Ta4CP2N (#164), on the lattice of V4CP2N / HSE12 / calculated VBM–CBM gap: 0.00 eV